DFT results

NaCmMo2O8 (I-4) by r2SCAN → calculated Eg^dir 3.25 eV
Cs3Y2Br9 (R-3c), (10-11) surface, ending in Br (out of CsBr2) over Br, CsBr (out of CsBr2) and Y, from the bulk band edges by r2SCAN+rVV10 → VBM depth below vacuum 7.23 eV
Ca4PS2Cl (I4/mmm) by HSE06 → calculated Eg^dir 2.37 eV, calculated band-gap energy (incl. SOC) 2.33 eV
CsAcAu2Sb2 (P-3m1) by HSE06 → calculated bandgap energy 0.00 eV
Y2HfZrAs4 (P2/m) by r2SCAN → CIELAB lightness 65, colour parameter a* -1, yellowness (b*) -4, chroma C* 5
NaCePu2S4 (P2/m) by r2SCAN → modulus of the Ce atomic spin moment with SO coupling 1.02 μB, modulus of the Pu atomic spin moment with SO coupling 4.80 μB, net spin moment with SOC 1.15 μB per formula unit
CdHgZn2Te4 (Pm), +1.2% biaxial strain in the (001) plane by GLLB-SC → directionally averaged hole effective mass (harmonic mean) 0.149 m_e
CsSbS2 (R3m) by AFQMC → cohesive energy 3.151 eV per atom
MgZrAuZn (F-43m), in the unit cell of MgZrAuAg by PBEsol+SOC → average DOS within approximately ±0.2 eV of the Fermi level 0.408 states/eV per atom, average vF 5.595 10⁵ m/s
Tl2AgTaS4 (P2_1/c) by r2SCAN+rVV10 → energy above the ground-state hull 0.0 meV/atom, cohesive energy 4.29 eV per atom, D_calc 6.61 g/cc, E_form (SOC) -0.681 eV per atom
InZrTe (I4/mmm) by r2SCAN → shear modulus μ 48.7 GPa, elastic modulus (E) 123 GPa, transverse contraction ratio 0.26, D_calc 7.63 g/cc, hydrostatic bulk modulus 85.2 GPa, A^U 0.47
L12 ScAl3 (Pm-3m), geometry: r2SCAN by RPA → incompressibility 93 GPa; vs experiment: bulk modulus = 99 GPa (L1_2, 298 K)
WCrRuPt (Pmmm) by r2SCAN + spin-orbit coupling → magnetocrystalline anisotropy constant 0.22 MJ/m³, E_MCA 0.076 meV per magnetic atom
Gd3Ni6Ga2 (Im-3m) by r2SCAN → distance between the nearest nickel and gallium atoms 2.46 Å, distance between the nearest gadolinium and nickel atoms 2.77 Å
zinc-blende AlAs, substitutional selenium impurity at the arsenic site by HSE06 (remark: further charges may be stable) → ε(+1/0) − Ev 2.05 eV, Ec − ε(+1/0) 0.04 eV
Ca5MgPd6 (Immm) by r2SCAN → volume-specific absorption cross-section σ_abs/V of a small sphere in H₂O (400–700 nm) 38 μm²/μm³, volume-specific absorption cross-section σ_abs/V of a small sphere in H₂O (700–1350 nm) 4.1 μm²/μm³